DFT results

DFT-LDA run on SrZrO3 (R3c) (remark: doubtful) finished: unit cell volume (hexagonal axes) = 403.5 Å³, number of atoms in the cell = 30, volume per atom = 13.45 Å³
HSE06 hybrid DFT run on Sr2LuIn3O8 (R-3m) finished: unit cell volume (hexagonal axes) = 643.5 Å³, number of atoms in the cell = 42
rVV10 run on Sn2HfSiS2Se6 (Cm) finished: unit cell volume (Z = 2) = 605.6 Å³
MS2 run on ScPd2Li (Fm-3m) finished: unit cell volume = 250.2 Å³, number of atoms in the cell = 16, volume per atom = 15.64 Å³
revTPSS run on Fe3Rh (I4/mmm) finished: unit cell volume (8 atoms) = 94.40 Å³
DFT (PBEsol) run on PbZnSeTe (R3m) finished: unit cell volume (hexagonal axes) = 304.2 Å³, number of formula units Z = 3
SevenNet-0+D3(BJ) (machine-learned potential) run on K2SrZn2S4 (C2/m) finished: unit cell volume = 442.0 Å³, number of formula units Z = 2
DFT (PBEsol) run on Zr2CN (Pnma) finished: unit cell volume (16 atoms) = 196.7 Å³
DFT (PBE) run on Pb2OFCl (Cmme) finished: unit cell volume (20 atoms) = 441.3 Å³
PET-OMAD-S+D3(BJ) (machine-learned potential) run on SnCl4 (P2/c) finished: unit cell volume (10 atoms) = 251.2 Å³
MACE-MPA-0 (machine-learned potential) run on Ni3Au3Sn2 (R-3m) finished: unit cell volume (hexagonal axes, 24 atoms) = 404.3 Å³, volume per atom = 16.84 Å³
PET-OMAD-S (machine-learned potential) run on MgLaYAl (F-43m) finished: unit cell volume (16 atoms) = 413.8 Å³, volume per atom = 25.86 Å³